We ran PBEsol on SbO$_2$F [P2$_1$/c, monoclinic] and found that its cell volume V (16 atoms) is 214.4 Å³ and its volume per atom is 13.40 Å³.

When NaCaBO3 [C2/c] is calculated with SevenNet-l3i5+D3(BJ) (machine-learned potential), the unit cell volume (Z = 4) is 292.2 Å³.

We ran PBEsol on In$_5$PAs$_4$ [R3m, rhombohedral] and found that its cell volume (hexagonal axes) is 829.4 Å³ and its number of atoms in the cell is 30.

When InAuO$_2$ [P6$_3$/mmc, hexagonal] is calculated with PBEsol, the unit cell volume is 117.3 Å³, the number of atoms in the cell is 8 and the volume per atom is 14.67 Å³.